DFT results

- ZrSeHI, nanosheet, two layers, parallel, Se over H: r2SCAN+D3(BJ) (remark: doubtful) E_vac − E_CBM 2.63 eV
- BiPS4 (space group Ibca), Sn on Bi's site, site 8e at 0 0.25 0.11: r2SCAN+rVV10 with HSE06 band edges (+1/−1) defect level above the top of the valence band 1.06 eV, (+1/−1) defect level below the bottom of the conduction band 1.22 eV
- Ti3PtSi4 (space group Pm): DFT (r2SCAN) unit-cell edge length a 4.918 Å, unit cell dimension b 3.711 Å, c 6.457 Å
- LaRhBi2 (space group P4/nmm): DFT (r2SCAN) magnetic ordering temperature in the mean-field approximation 235 K, Weiss temperature θ_W 235 K, total magnon bandwidth W_mag 522 meV
- filled skutterudite LaFe4As12: PBEsol+DMFT at 600 K with a fixed double counting percentage of magnetic-ion-derived states at the poorer edge of the DMFT gap E_g, reported as 0 if E_g is zero or set by a wide band 0.00 %
- tetragonal AlAsO4 (aluminum arsenate) (space group I-4), +3% biaxial strain in the (001) plane, other dimensions held: MS-PBEl strain energy E_s 3.572 meV/atom, direction-averaged in-plane stress σ_ip (positive for tension) 1.396 GPa
- monoclinic Pb4CdSe2Te3 (space group Cm): PET-OMat-S (machine-learned potential) formation energy -0.43 eV/atom
- Si2TeSe3 (space group Cm), (40-1) surface, ending in Se over Se, from the bulk band edges: hybrid DFT (HSE06) surface ionization potential (IP) 6.14 eV
- monoclinic TlSbP2S6 (space group P21), mobile electrons: HSE06 + SOC thermopower S with 1e+18 carriers/cm³ at 900 K -719 μV/K, thermopower S with 1e+19 carriers/cm³ at 900 K -521 μV/K, thermopower S with 1e+20 carriers/cm³ at 900 K -325 μV/K, thermopower S with 1e+21 carriers/cm³ at 900 K -140 μV/K
- B1 uranium arsenide, (001) surface, 8.5 Å film: rVV10 E_vac − E_F 3.74 eV
- P42/nmc Zn3P2(100) on P-4m2 HgCdTe2(100) [zincblende (110)]: r2SCAN+rVV10 W_sep 0.619 J/m^2, minimum atom–atom distance between film and substrate 2.50 Å, interface dipole 0.343 eV
- tetragonal ordered Hf2Ge0.5Si0.5 (space group I422), (100) surface, 6.5 Å film: v2-sregTM E_vac − E_F 3.12 eV